Simulation summary

Q: What does SevenNet-0 (machine-learned potential) give for Cd3Mg2Se3Te2 in R3m, rhombohedral?
A: The shear modulus (Hill average) is 12.66 GPa, the Young's modulus (Hill average) is 34.38 GPa, the elastic constant C11 is 59.67 GPa, the elastic constant C12 is 31.21 GPa, the elastic constant C13 is 28.77 GPa and the elastic constant C33 is 65.93 GPa.